We ran r²SCAN on ZrSb in P213 and found that its bulk modulus is 110 GPa. We ran r2SCAN+rVV10 on the trigonal Si3N4(10-10)/hexagonal CaP(10-10) interface and found that its work of separation is 2.77 J/m², its shortest distance across is 2.19 Å and its interface dipole is 1.83 eV.